Computed values

r2SCAN run on MgNiRh4In2 (P4/mmm) finished: colour CIELAB (L*) = 81, colour CIELAB (a*) = 0.00, colour CIELAB (b*) = 2, colour CIELAB (C*) = 2
r2SCAN run on La3Ni2IrZn3 (P-62m) finished: colour CIELAB (L*) = 79, colour CIELAB (a*) = 4, colour CIELAB (b*) = 2, colour CIELAB (C*) = 4
r2SCAN run on Ta6NbRu5 (Immm) finished: colour CIELAB (L*) = 80, colour CIELAB (a*) = 1, colour CIELAB (b*) = -2, colour CIELAB (C*) = 2
r2SCAN run on LaNiCu11 (C2/m) finished: colour CIELAB (L*) = 83, colour CIELAB (a*) = 0.00, colour CIELAB (b*) = 8, colour CIELAB (C*) = 8
r2SCAN run on Ni12Ge3Sb (P4/mmm) finished: colour CIELAB (L*) = 85, colour CIELAB (a*) = 0.00, colour CIELAB (b*) = 9, colour CIELAB (C*) = 9
r2SCAN run on Ti4ZnGeN2 (P-6m2) finished: colour CIELAB (L*) = 77, colour CIELAB (a*) = -1, colour CIELAB (b*) = 3, colour CIELAB (C*) = 3
r2SCAN run on Cu6AuZn5 (Immm) finished: colour CIELAB (L*) = 90, colour CIELAB (a*) = 6, colour CIELAB (b*) = 28, colour CIELAB (C*) = 29
r2SCAN run on CaMg3 (P6_3/mmc) finished: colour CIELAB (L*) = 92, colour CIELAB (a*) = -2, colour CIELAB (b*) = 4, colour CIELAB (C*) = 4
r2SCAN run on La3Au2Si3 (Cmcm) finished: colour CIELAB (L*) = 74, colour CIELAB (a*) = 0.00, colour CIELAB (b*) = 4, colour CIELAB (C*) = 4
r2SCAN run on Ca2Ni5Si4 (Fmmm) finished: colour CIELAB (L*) = 73, colour CIELAB (a*) = 3, colour CIELAB (b*) = 2, colour CIELAB (C*) = 4
r2SCAN run on Hf2ZrIn (P4/mmm) finished: colour CIELAB (L*) = 80, colour CIELAB (a*) = 4, colour CIELAB (b*) = 4, colour CIELAB (C*) = 6
r2SCAN run on LaPd3Pt2 (P6/mmm) finished: colour CIELAB (L*) = 83, colour CIELAB (a*) = 0.00, colour CIELAB (b*) = 3, colour CIELAB (C*) = 3